Ti₃IrGa₂ (P4/mmm, #123) by r²SCAN -> volume 15 Å³ per atom
Sr₃Ce₂HfP₆ (C2/m, #12) by r²SCAN+rVV10 -> mean Bader basin volume (Sr) 19.1 Å³, mean Bader basin volume (Ce) 19.6 Å³, mean Bader basin volume (Hf) 14.3 Å³, mean Bader basin volume (P) 31.7 Å³
ordered Sn₀.₅Ge₀.₅O₂ (Cmmm, #65), germanium-on-tin antisite defect, at the defect's most favorable μ limit by r²SCAN with HSE06 band edges -> formation energy with Fermi level at valence band top (charge +1) -0.68 eV, formation energy with Fermi level at valence band top (charge 0) -0.10 eV
titanium dioxide (100) [P4₂/mnm] with a zinc metasilicate (110) overlayer, coincidence cell 2 by r²SCAN+rVV10 -> work of separation 0.978 J/m², shortest distance across 1.83 Å, interface dipole 0.320 eV
Pd₄AuB(203̄) surface (C2/m, #12) by r²SCAN -> surface energy 1.6 J/m²
BaCaTi2O6 (Amm2), at 300 K by r²SCAN -> lattice thermal conductivity 5.2 W/(m K), isotopically pure lattice thermal conductivity 5.2 W/(m K), lattice thermal conductivity in 100 nm grains 4.1 W/(m K), lattice thermal diffusivity 2.0 mm²/s, isochoric heat capacity 2.56 MJ/(m³ K), heat capacity weighted anharmonic linewidth percent of frequency 2.8
YInP₂O₈ (I4̄m2, #119) by TASK -> mean electron mass 0.61 electron masses
Er₇Os₄Ag₃ (P4/mmm, #123), neutral vacancy on the osmium sublattice by r²SCAN (remark: 4f moments left out) -> change of the net moment by a vacancy 0.00 μB
RbSmO₂(101̄4) on top of silicon(110) by r²SCAN+rVV10 with HSE06 band edges (remark: 4f levels left out) -> valence offset (film less substrate) -2.54 eV, conduction offset (film less substrate) 1.23 eV
Hf2Ni8AgHg (P-4m2), 1 + 1 superlattice by PET-OMat-S (machine-learned potential) -> bulk modulus 175 GPa
InTe₂ (C2/m, #12) by r²SCAN+rVV10 (remark: has imaginary modes) -> most imaginary phonon frequency -26 cm-1
Ta9NbO25 (I-4) by r²SCAN -> powder d 1.04 pm/V, largest d with pump and harmonic polarised alike 1.42 pm/V, Miller ratio 0.021 pm/V